With SevenNet-0 (machine-learned potential), we obtain for ZrPt2In (space group Fm-3m) a unit-cell volume (Z = 4) of 296.5 Å³. Calculations on Fe3(H2PO4)(PO4)(OH)5·H2O (space group Cm) with r2SCAN+rVV10 yield a cell volume V (Z = 2) of 511.3 Å³. Calculations on Sc4RuCu2Zn (space group R-3m) with MACE-MPA-0 (machine-learned potential) yield a conventional cell volume (hexagonal axes) of 418.5 Å³ and a number of formula units Z of 3. Calculations on Lu2Hf2Ni3As8 (space group P-4m2) with PBE yield a cell volume of 266.1 Å³ and a number of atoms in the cell of 15. Calculations on MgHgO2 (space group R-3m) with r2SCAN+rVV10 yield a unit-cell volume (hexagonal axes) of 157.6 Å³ and a number of formula units Z of 3. Calculations on Ag5CuSn6 (space group P-3m1) with CHGNet 0.3.0 (machine-learned potential) yield a unit-cell volume of 277.7 Å³ and a number of atoms in the cell of 12. With r2SCAN, we obtain for Ca3Ag2Ge (space group P-3m1) a unit cell volume (12 atoms) of 291.5 Å³. With MS1, we obtain for KYSSe (space group R3m) a volume of the unit cell (hexagonal axes, 12 atoms) of 335.4 Å³. Calculations on NbWCr2N2 (space group P4/nmm) with MACE-MPA-0 (machine-learned potential) yield a cell volume V of 131.7 Å³ and a number of atoms in the cell of 12. Calculations on BiFeO4 (space group Pmc21) with r2SCAN+U yield a unit cell volume (12 atoms) of 158.2 Å³ and a volume per atom of 13.18 Å³. Calculations on Sb2S2Se (space group R-3m) with LDA yield a conventional cell volume (hexagonal axes, 15 atoms) of 354.0 Å³. With r2SCAN, we obtain for Heusler FeCo2Ge (space group Fm-3m) a volume of the unit cell of 185.7 Å³, a number of atoms in the cell of 16 and a volume per atom of 11.61 Å³. Calculations on HfSiO4 (space group I41/amd) with PW91 yield a unit-cell volume (24 atoms) of 264.7 Å³. With B3LYP, we obtain for Ca2SnGeSe4 (space group P2/m) a volume of the conventional unit cell of 217.8 Å³ and a number of atoms in the cell of 8. With r2SCAN, we obtain for Mg17AuAl11 (space group Cm) a conventional cell volume (Z = 2) of 1132 Å³. With PET-OMat-S (machine-learned potential), we obtain for GaAl2N2P (space group Cm) a conventional cell volume (12 atoms) of 164.5 Å³. With B3LYP+SOC, we obtain for Nb2Os3Sn2 (space group R3m) a unit cell volume (hexagonal axes, 21 atoms) of 384.4 Å³. With PBE, we obtain for CdZnSe2 (space group P-4m2) a unit-cell volume of 106.5 Å³ and a number of formula units Z of 1. With r2SCAN, we obtain for Co2RuGa4 (space group I4/mmm) a volume of the unit cell of 191.7 Å³, a number of formula units Z of 2 and a volume per atom of 13.69 Å³. Calculations on RuPt (space group P4/mmm) with vdW-DF-cx yield a unit cell volume of 28.55 Å³, a number of formula units Z of 1 and a volume per atom of 14.27 Å³. With r2SCAN, we obtain for Zn2PSe4 (space group I-42m) (remark: doubtful) a unit cell volume (Z = 2) of 333.1 Å³. Calculations on HgCd2SSe2 (space group Cm) with Stillinger-Weber (force field) yield a volume of the conventional unit cell of 322.3 Å³ and a number of atoms in the cell of 12. With r2SCAN+SOC, we obtain for ZrRhPdAu (space group Pmmm) a unit cell volume of 64.98 Å³ and a number of formula units Z of 1. Calculations on SiGe (space group Cm) with PET-OMat-S (machine-learned potential) yield a volume of the unit cell of 570.3 Å³ and a number of atoms in the cell of 24.